Simulation summary

Q: What does DFT (r2SCAN) give for a (10-10)-oriented surface of UCr6P4 (uranium chromium phosphide) in P-6m2 (Cr-terminated, with 2 Cr beneath)?
A: The work function is 3.76 eV.

Q: What does DFT (r2SCAN) give for Sr3O2(SO4) in C2/m?
A: The magnetic moment is 0.00 μB/atom.

Task: estimate the DFT (r2SCAN) result for the fluorine-magnesium pair (F_i–Mg_Si) in 4H-silicon carbide.
Answer: metastable transition level above valence band (-1/-2) 1.89 eV and metastable transition level above valence band (-2/-3) 1.78 eV

Task: estimate the DFT (r2SCAN) result for the Cu-Ag-Au compound Cu2AgAu4 in Pbam.
Answer: resistivity times mean free path along worst axis 13.6 ×10⁻¹⁶ Ω m²

Task: estimate the DFT (r2SCAN) result for the Sc-Ni-Pd compound Sc3NiPd2 in P-3m1.
Answer: interband ε2 (3 eV) 6.6 and interband ε2 (5 eV) 12

Task: estimate the r²SCAN+rVV10 result for the NbIr(110) [P4/mmm]/HfTe2(0001) [P-3m1] interface, coincidence cell 2.
Answer: work of separation 1.52 J/m², shortest distance across 2.57 Å and contact potential -0.232 eV

Q: What does r²SCAN shifted to the HSE06 gap give for CaSiP2 in I-42d?
A: The refractive index at long wavelengths is 2.91, the electronic permittivity is 8.47, the refractive index at 589 nm is 3.22, the birefringence at long wavelengths is 0.175, the birefringence at 589 nm is 0.183 and the onset of direct absorption at 1 per μm is 2.81 eV.

Q: What does DFT-PBEsol give for Co2NiGeSi2 in P4/mmm?
A: The formation energy is -0.36 eV/atom.

Q: What does r²SCAN+rVV10 give for C3H9IN6O in P-1?
A: The electron effective mass is 6.60 m_e.

Q: What does DFT (r2SCAN) give for Ba2CuTe3 in P-4m2 (remark: the magnetic order is undecided)?
A: The magnetic moment is 0.00 μB/atom.

Task: estimate the DFT (r2SCAN) result for the Zr-Pt compound Zr5Pt in P4/mmm.
Answer: calculated band gap with spin-orbit coupling 0.00 eV

Task: estimate the r²SCAN+U result for In2VO5 (indium vanadium oxide) in Pna21 (at 600 K).
Answer: lattice thermal conductivity (a) 2.9 W/(m K), lattice thermal conductivity (b) 2.4 W/(m K) and lattice thermal conductivity (c) 3.3 W/(m K)

Task: estimate the hybrid DFT (HSE06) result for TlHgSbBr6 in P312.
Answer: calculated band gap 2.71 eV

Task: estimate the r²SCAN+rVV10 result for Cs2SrCd2S4 in C2/m.
Answer: nearest neighbours (Cd–S) 2.47 Å, nearest neighbours (Sr–S) 2.97 Å and nearest neighbours (Cs–S) 3.58 Å

Task: estimate the r²SCAN+rVV10 result for La2Hf3O9 in C2/m.
Answer: calculated band gap 4.14 eV

Task: estimate the r²SCAN+rVV10 result for C16H10ClN3O2Zn in P21/m.
Answer: field gradient Vzz (Zn) -3.10 ×10²¹ V/m², field gradient's asymmetry (Zn) 0.82, quadrupole coupling size (Zn) 9.15 MHz, highest NQR line (Zn) 2.49 MHz, field gradient Vzz (O) -10.5 ×10²¹ V/m² and field gradient's asymmetry (O) 0.72

Q: What does r²SCAN+rVV10 with HSE06 band edges give for I4/mmm Mn3Ga(112) on P-3m1 CaMg2Sb2(0001) (remark: this method failed a lab check: a barrier's change between two metals on one substrate)?
A: The electron barrier is 0.66 eV and the hole barrier is 0.51 eV.

Task: estimate the r²SCAN+rVV10 result for BaInSb (barium indium antimonide) in Pnma.
Answer: colour CIELAB (L*) 74, colour CIELAB (a*) -3, colour CIELAB (b*) 1 and colour CIELAB (C*) 3

Q: What does DFT (r2SCAN) give for the (100) surface of YNiZn3 in P21/m (12.1 Å film)?
A: The mean distance to the nearest neighbour is 2.452 Å, the distance between the film's outermost nuclei is 10.97 Å and the shortest distance between two atoms is 2.294 Å.

Q: What does DFT (r2SCAN) give for Ti10CoSnSb4 (titanium cobalt tin antimonide) in I422?
A: The plasma frequency is 2.04 eV, the rms Fermi velocity is 1.97 ×10⁵ m/s, the resistivity times mean free path is 25.0 ×10⁻¹⁶ Ω m², the lowest plasma frequency is 1.58 eV, the highest plasma frequency is 2.75 eV and the resistivity times mean free path along best axis is 14.8 ×10⁻¹⁶ Ω m².

Task: estimate the DFT (r2SCAN) result for Mg2RhSi in P63/mmc (remark: metallic, and in good metals electrons carry most of the heat).
Answer: bulk over shear modulus 1.50, longitudinal sound speed 6.51 km/s, transverse sound speed 3.86 km/s, mean sound speed 4.28 km/s, Debye temperature 499 K and minimum lattice thermal conductivity 1.2 W/(m K)

Task: estimate the DFT (r2SCAN) result for hexagonal Mg2Ni in P6222.
Answer: states at the Fermi level per eV per atom of its element (Ni 3d) 0.49

Task: estimate the r²SCAN+rVV10 result for the Au(110) [Fm-3m]/PbTiO3(210) [P4mm] interface, coincidence cell 2.
Answer: shortest distance across 2.17 Å and interface dipole 0.375 eV

Q: What does PBEsol0 give for a neutral Sr-on-Zn antisite in Sr2ZnNSb in P21/m (30-atom cell)?
A: The calculated widest gap near the Fermi level is 1.539 eV and the calculated gap between filled and empty levels is 1.539 eV.